LaSbCN2 (space group P21/m, #11); PBEsol; D_calc: 5.46 g/cm^3; Fermi-level density of states: 0.05 per eV per atom